First-principles data

Task: estimate the r²SCAN result for a GaTi<sub>2</sub>(0001) slab (space group P6<sub>3</sub>/mmc, hexagonal).
Answer: surface energy σ 2.1 J/m²

Task: estimate the r²SCAN+rVV10 result for a Cd<sub>6</sub>Sb<sub>2</sub>Te<sub>4</sub>Zn(10-6) slab (space group C2/c, monoclinic).
Answer: surface energy σ 0.4 J/m²

Q: What does r²SCAN give for a La<sub>3</sub>O<sub>6</sub>Y(110) slab (space group Ia-3, cubic)?
A: The surface energy σ is 1.0 J/m².

Task: estimate the r²SCAN result for a C<sub>2</sub>Ta<sub>2</sub>Zr(105) slab (space group Immm, orthorhombic).
Answer: surface energy σ 2.5 J/m²

Task: estimate the PBEsol result for the (001) surface of SrSeO4 (space group I41/a) (12.1 Å film).
Answer: surface energy σ 0.4 J/m²

Q: What does r²SCAN give for a CuIn<sub>2</sub>LiSe<sub>4</sub>(102) slab (space group I-4, tetragonal)?
A: The surface energy σ is 0.5 J/m².

Task: estimate the r²SCAN+rVV10 result for a HfInLiS<sub>6</sub>Zr(010) slab (space group C2/c, monoclinic).
Answer: surface energy σ 0.7 J/m²

Task: estimate the r²SCAN+rVV10 result for an In<sub>3</sub>P<sub>4</sub>Sc(11-20) slab (space group P6<sub>3</sub>mc, hexagonal).
Answer: surface energy σ 0.8 J/m²